DFT-r2SCAN predicts that CoMoB metallic glass (atomic ratio Co:Mo:B = 71:5:24) (remark: a learned potential made the glass; this method failed its lab check) has a lattice thermal conductivity at 300 K of 0.88 W m-1 K-1. DFT-r2SCAN gives amorphous Fe63Cr27B10 (remark: a learned potential made the glass; this method failed its lab check) a lattice thermal conductivity at 300 K of 0.96 W m-1 K-1.